First-principles data

CaSb2Te4 (R-3m), temperature: 600, bands: hse06, carriers: holes, doping: 19 by AMSET without the carriers' screening of phonons (r2SCAN's bands fitted to HSE06's, with spin-orbit coupling) → Seebeck coefficient with 10¹⁹ holes per cm³ at 600 K by AMSET 283 μV/K, peak power factor with holes at 600 K by AMSET 4.1 μW/(cm K²), peak power factor with holes at 600 K by AMSET along the best axis 5.6 μW/(cm K²), ratio of the best axis's peak power factor with holes at 600 K by AMSET to the worst axis's at that doping 5.2, peak figure of merit with holes at 600 K for an assumed lattice 0.21